DFT results

When RuIrGeSi [P4mm, tetragonal] is calculated with DFT-PBEsol, the B0 is 242 GPa. We ran SevenNet-0 (machine-learned potential) on ordered BaS0.2Se0.8 [Immm, orthorhombic] and found that its formation energy from the elements is -2.11 eV atom⁻¹. When SrAu5 [P6/mmm] is calculated with DFT (r2SCAN), the average energy of a set of vacancies is 0.48 eV. We ran DFT (r2SCAN) on GaAl3N3As [Pm, monoclinic] ([100] axis strained uniaxially by +0.8%) (remark: without LO-TO splitting) and found that its top zone-centre optical mode is 719 cm⁻¹. We ran N12-SX on Ga7P3As3Sb [Cm, monoclinic] and found that its calculated largest eigenvalue gap in the neighborhood of the Fermi level is 0.700 eV and its calculated E_gap (HOMO-LUMO) is 0.700 eV. When the lutetium niobium oxide LuNbO3 [Ima2, orthorhombic] (gap: HSE06, wavelength: 589, thickness: 500) is calculated with r2SCAN with spin-orbit coupling, by independent particles and with the shift to HSE06's gap, the polarization-dependent absorption edge shift including spin-orbit effects is 1.81 eV, the α at 589 nm with spin–orbit interaction is 0 per μm, the maximum theoretical photovoltaic efficiency of a 500 nm thick absorber layer including spin-orbit coupling is 17.3 % and the high-frequency dielectric constant in the independent-particle approximation with spin-orbit coupling is 6.73. We ran DFT (r2SCAN) on Th4N4BrCl3 [I4mm, tetragonal] and found that its lowest zone-centre optic mode frequency (negative when imaginary) is 83.12 cm⁻¹, its direction-averaged optical dielectric constant is 5.518, its directionally averaged long-wavelength refractive index is 2.349 and its birefringence n∥ − n⊥ relative to the optic axis is -0.185. When the CdTe(110)/HfRh interface is calculated with DFT (r2SCAN), the specific interfacial energy is 0.39 J m-2. We ran WC on NbW3RuC5 [P3m1] (remark: doubtful: it includes the strain energy of another functional's geometry) and found that its formation energy from the elements is -0.10 eV atom⁻¹. We ran vdW-DF-cx on Mo4As3S8 [P-3, trigonal] and found that its magnetic moment is 0.00 μB per atom. We ran hybrid DFT (HSE06) on C10H4N2S4 [P2_1/c, monoclinic] and found that its calculated energy band gap is 3.05 eV. We ran DFT (r2SCAN) on BiPSe2I2 [Pm, monoclinic] and found that its reciprocal of the direction-averaged inverse hole effective mass is 0.836 m_0. We ran r2SCAN+D3(BJ)-ATM on the (010) face of silver tin selenide Ag2SnSe3 [Cmc2_1, orthorhombic] (11.0 Å thick film) and found that its surface EA is 4.78 eV. We ran r2SCAN with HSE06 band edges on silicon at the antimony position (Si_Sb) in Ba2BiSbO6 [C2/m, monoclinic] (at the chemical potential limit most favorable to the defect) and found that its formation energy ΔEf with the Fermi level at the center of the bandgap is 2.43 eV. When the calcium silver fluoride CaAgF4 [I4/mcm, tetragonal] is calculated with DFT (r2SCAN), the B0 is 81 GPa. When the Nb-Be-Bi compound NbBeBi [Cmcm, orthorhombic] is calculated with r2SCAN+rVV10, the real part of the dielectric function at 633 nm is 8.3 and the imaginary part of the dielectric constant at a wavelength of 633 nm is 19. We ran r2SCAN+rVV10 on Pt2AsTe [R3m, rhombohedral] and found that its spectral width of the indefinite-permittivity range is 0.00 eV and its mean imaginary dielectric constant ε₂ due to interband transitions at wavelengths of 800 to 2500 nm is 40. When the Mn-Ga compound Mn3Ga5 [Pmmm, orthorhombic] is calculated with DFT (r2SCAN), the density ρ is 7.251 g/cc, the ⟨dNN⟩ is 2.685 angstrom, the lattice parameter a is 3.845 angstrom, the lattice constant b is 3.886 angstrom, the unit cell dimension c is 7.868 angstrom and the average distance from the Mn site to its 12 nearest neighbors is 2.749 angstrom. We ran DFT (r2SCAN) on Ti8C3ON4 [R-3m, rhombohedral] and found that its shear modulus G is 196 GPa, its modulus of elasticity in tension is 476 GPa, its negative ratio of transverse to axial strain is 0.21, its density ρ is 5.23 g/cc, its bulk modulus is 275 GPa and its universal anisotropy index A^U is 0.02. We ran DFT (r2SCAN) on the Ba-Pd-Pt compound Ba3Pd7Pt2 [R-3m, rhombohedral] and found that its resistivity × MFP, worst axis is 56.0 ×10⁻¹⁶ Ω m². When the scandium niobium carbide Sc2Nb2C3 [C2/m, monoclinic] is calculated with DFT (r2SCAN), the EFG tensor eigenvalue Vzz for Sc is 2.14 ×10²¹ V/m², the Sc quadrupolar asymmetry parameter ηQ is 0.15, the Sc NQCC (absolute value) is 11.4 MHz, the highest-frequency Sc NQR line is 2.43 MHz, the EFG tensor eigenvalue Vzz for Nb is -13.6 ×10²¹ V/m² and the Nb quadrupolar asymmetry parameter ηQ is 0.53. We ran r2SCAN+rVV10 on Tl3OCl [P6_3/mmc, hexagonal] and found that its B0 is 31 GPa. When the yttrium silver phosphide YAg3P [P4mm, tetragonal] is calculated with DFT-PBEsol, the ρλ perpendicular to the c-axis is 15.39 10⁻¹⁶ Ω m², the ρ0 × λ (∥ c) is 17.71 10⁻¹⁶ Ω m², the ν (Hill average) is 0.345, the polycrystalline longitudinal sound velocity is 4.317 km/s, the transverse elastic wave velocity in the polycrystal is 2.100 km/s and the elastic Debye temperature θD is 263.6 K. We ran DFT (r2SCAN) on the Sr-Ir-Zn compound Sr3Ir4Zn2 [C2/m, monoclinic] and found that its resistivity × MFP, worst axis is 64.2 ×10⁻¹⁶ Ω m².